Simulation summary

Crystal & Symmetry & Theory & Remark & Result \\
\hline
Sr$_2$PdAu$_3$Sn$_4$ & P$\bar{4}$m2 & DFT-r2SCAN & - & width of hyperbolic range 0.00 eV; mean interband ε2 from 800 to 2500 nm 28 \\
MoMn$_2$AlB$_4$ & Pmmm & DFT (LDA) & doubtful: it includes the strain energy of another functional's geometry & energy of formation -0.43 eV per atom \\
Ag$_2$CdSiS$_4$ & I$\bar{4}$2m & DFT-PBEsol & doubtful & mean electronic relative permittivity 6.997; long-wavelength refractive index (mean over directions) 2.645 \\
Ir$_8$Cu & I4/mmm & DFT-r2SCAN & - & absorption of a small sphere in water (400 to 700 nm) 7.4 μm²/μm³; absorption of a small sphere in water (700 to 1350 nm) 1.9 μm²/μm³ \\